Computed values

Te (Pm-3m, No. 221) by AM05 → volume of the conventional unit cell (1 atom) 31.44 Å³
LaCo2Ga2B (P4/mmm, No. 123) by r²SCAN → volume of the conventional unit cell 90.72 Å³, number of formula units Z 1
CsTlO2 (R-3m) by r2SCAN+D3(BJ)-ATM → volume of the conventional unit cell (hexagonal axes, Z = 3) 217.9 Å³
PoAlGaS4 (I-4, No. 82) by PET-MAD-S 1.6 (machine-learned potential) → volume of the conventional unit cell 342.9 Å³, number of formula units Z 2, volume per atom 24.49 Å³
Al (Fm-3m) by PET-OMAD-S (machine-learned potential) → volume of the conventional unit cell 64.72 Å³, number of atoms in the cell 4
CuAlS2 (P-4m2) by LDA → volume of the conventional unit cell 70.59 Å³, number of formula units Z 1
BaPt3 (R-3m, No. 166) by MACE-MPA-0 (machine-learned potential) → volume of the conventional unit cell (hexagonal axes, 12 atoms) 301.8 Å³
Cs4AuH3 (Pmmm) by PET-OMat-S (machine-learned potential) → volume of the conventional unit cell (8 atoms) 309.5 Å³, volume per atom 38.69 Å³
Cu (R-3m) by vdW-DF-cx → volume of the conventional unit cell (hexagonal axes) 102.8 Å³, number of atoms in the cell 9
Ti4AgIn (Cmmm, No. 65) by r²SCAN → volume of the conventional unit cell (12 atoms) 213.2 Å³
Pd2InSb (P4/mmm, No. 123) by PBEsol → volume of the conventional unit cell (Z = 1) 72.28 Å³
Li2AuZn (F-43m, No. 216) by r²SCAN → volume of the conventional unit cell 233.8 Å³, number of atoms in the cell 16
HfAu4Ga (Cmmm) by r²SCAN → volume of the conventional unit cell 211.8 Å³, number of formula units Z 2
Sm2ScN3 (P-3m1, No. 164) by PBE → volume of the conventional unit cell (6 atoms) 88.02 Å³, volume per atom 14.67 Å³
Hf2WSiO8 (I-4m2, No. 119) by PBE → volume of the conventional unit cell 289.3 Å³, number of atoms in the cell 24
NiAuIn2 (C2/m, No. 12) by PET-OMat-S (machine-learned potential) → volume of the conventional unit cell 489.0 Å³, number of formula units Z 6